According to PET-OMat-S (machine-learned potential), CaRhP [P63/mmc] has a unit cell volume (Z = 2) of 118.6 Å³.
At the r2SCAN+rVV10 level, CoGaNbS$_{4}$ [#6] shows a unit cell volume of 267.5 Å³, a number of formula units Z of 2 and a volume per atom of 19.11 Å³.